First-principles data

Calculations on CaPt2Al2 (I4/mmm) with r²SCAN yield a dip position in the reflection spectrum of 390 nm and a dip reflectance of 35 %. With r²SCAN, we obtain for Zr5NbRu6 (Immm) a dip position in the reflection spectrum of 530 nm and a dip reflectance of 51 %. With r²SCAN, we obtain for AuSi2As4 (I-42m) a dip position in the reflection spectrum of 440 nm and a dip reflectance of 36 %. Calculations on Cr2GaC (P63/mmc) with r²SCAN yield a dip position in the reflection spectrum of 460 nm and a dip reflectance of 43 %.